Simulation summary

## ordered ZnTe0.5Se0.5 (No. 115)
r²SCAN and r²SCAN+rVV10 results
remark: signs depend on the cell's orientation
electronic contribution to the Pockels coefficient r51: -2.69 pm/V
electronic contribution to the Pockels coefficient r13: -2.68 pm/V

## ordered Ga0.5Al0.5Sb (No. 115)
r²SCAN and r²SCAN+rVV10 results
remark: signs depend on the cell's orientation
electronic contribution to the Pockels coefficient r51: 4.18 pm/V
electronic contribution to the Pockels coefficient r13: 4.17 pm/V

## KHTeOF4 (No. 4)
r2SCAN meta-GGA results
remark: signs depend on the cell's orientation
electronic contribution to the Pockels coefficient r32: 0.15 pm/V
electronic contribution to the Pockels coefficient r12: -0.01 pm/V
electronic contribution to the Pockels coefficient r43: 0.14 pm/V
electronic contribution to the Pockels coefficient r61: -0.02 pm/V
electronic contribution to the Pockels coefficient r22: -0.04 pm/V
electronic contribution to the Pockels coefficient r41: -0.13 pm/V

## 2H β-cuprous thiocyanate
r2SCAN meta-GGA results
remark: signs depend on the cell's orientation
electronic contribution to the Pockels coefficient r33: 3.86 pm/V
electronic contribution to the Pockels coefficient r13: -1.84 pm/V
electronic contribution to the Pockels coefficient r51: -1.11 pm/V

## strontium calcium gallium oxide SrCaGa4O8 (No. 44)
r2SCAN meta-GGA results
remark: signs depend on the cell's orientation
electronic contribution to the Pockels coefficient r51: -0.18 pm/V
electronic contribution to the Pockels coefficient r13: -0.19 pm/V
electronic contribution to the Pockels coefficient r42: -0.32 pm/V
electronic contribution to the Pockels coefficient r23: -0.32 pm/V
electronic contribution to the Pockels coefficient r33: 0.54 pm/V

## Pb3Zn3WO6(PO4)2 (No. 150)
r2SCAN meta-GGA results
remark: signs depend on the cell's orientation
electronic contribution to the Pockels coefficient r11: 0.74 pm/V
electronic contribution to the Pockels coefficient r41: 0.00 pm/V

## sulvanite Cu3NbTe4 (P-43m)
r²SCAN and r²SCAN+rVV10 results
remark: signs depend on the cell's orientation
electronic contribution to the Pockels coefficient r41: 1.60 pm/V

## Al2SiTe (No. 122)
r²SCAN and r²SCAN+rVV10 results
remark: signs depend on the cell's orientation
electronic contribution to the Pockels coefficient r63: 2.55 pm/V
electronic contribution to the Pockels coefficient r41: 2.58 pm/V